We ran PBEsol on Ta₂MoPd (P4/mmm) and found that its volume of the conventional unit cell is 65.15 Å³, its number of formula units Z is 1 and its volume per atom is 16.29 Å³.
When Sr₂TeBr₂ (C2/m) is calculated with HSE06+D3(BJ), the volume of the conventional unit cell (10 atoms) is 351.4 Å³ and the volume per atom is 35.14 Å³.
We ran r²SCAN on cristobalite-type boron arsenate and found that its volume of the conventional unit cell is 137.0 Å³ and its number of formula units Z is 2.
We ran r²SCAN on MgHg₂ZnS₄ (I4̄2m) and found that its volume of the conventional unit cell is 374.5 Å³ and its number of formula units Z is 2.
When BS (boron monosulfide) (Fmm2) is calculated with vdW-DF3-opt1, the volume of the conventional unit cell is 221.0 Å³ and the number of atoms in the cell is 16.
When VWN₂ (P6̄m2) is calculated with r²SCAN, the volume of the conventional unit cell is 113.2 Å³ and the number of formula units Z is 3.
When ZnInAlS₄ (I4̄) is calculated with r2SCAN+rVV10, the volume of the conventional unit cell (Z = 2) is 311.9 Å³.
When c-boron monophosphide is calculated with r2SCAN, at 300 K with vibrations, the volume of the conventional unit cell (Z = 4) is 94.32 Å³ and the volume per atom is 11.79 Å³.
We ran PET-OMat-S+D3(BJ) (machine-learned potential) on ZrSiC₂ (P6₃mc) and found that its volume of the conventional unit cell is 106.2 Å³ and its number of atoms in the cell is 8.
We ran PBEsol on YPd₂ (Fd3̄m) (remark: doubtful: two programs disagree under PBEsol) and found that its volume of the conventional unit cell is 436.1 Å³ and its number of atoms in the cell is 24.
When ordered Sn₀.₇₅Si₀.₂₅ (P4̄m2) is calculated with PBEsol, the volume of the conventional unit cell is 123.7 Å³ and the number of atoms in the cell is 4.
We ran r²SCAN on CdZnO₂ (P3m1) and found that its volume of the conventional unit cell is 55.64 Å³, its number of formula units Z is 1 and its volume per atom is 13.91 Å³.